{"compound": "CdInPS", "space_group": "R3m", "method": "a search for surface states (r2SCAN+rVV10)", "remark": "may differ on a face or cut of like energy", "calculated energy depth to which empty surface states extend into the bandgap [eV]": 0.00, "calculated extension of filled surface states into the gap from the valence band edge [eV]": 0.06, "calculated total in-gap energy width of surface states [eV]": 0.06}